DFT results

2H-tantalum disulphide | r2SCAN+rVV10 | cohesive energy Ec including the spin-orbit interaction 5.88 eV per atom [experiment: TaS2 (phase not stated): cohesive energy 5.87 eV per atom]
double perovskite La2CuIrO6 [P-1] | r2SCAN | cohesive energy Ec including the spin-orbit interaction 5.81 eV per atom
MoSi2-type OsAl₂ | r2SCAN | cohesive energy Ec including the spin-orbit interaction 5.60 eV per atom
monoclinic PtTiF₆ (platinum titanium fluoride) [C2/m] | r2SCAN+rVV10 | cohesive energy Ec including the spin-orbit interaction 4.62 eV per atom
monoclinic K₂PtH₂F₈ [P2₁/c] | r2SCAN | cohesive energy Ec including the spin-orbit interaction 3.60 eV per atom